DFT results

| Formula | Space group | Method | Average DOS within approximately ±0.2 eV of the Fermi level [states/eV per atom] | Hill-averaged shear modulus GH [GPa] | Hill-averaged Young's modulus [GPa] | ħω_p (directional average) [eV] | (ρλ)_avg over directions [10⁻¹⁶ Ω m²] | Hill-averaged Poisson ratio |
|---|---|---|---|---|---|---|---|---|
| HfNi4Ga | #65 | DFT (PBEsol) | 0.647 | 90.09 | 234.3 | 4.664 | 9.667 | 0.300 |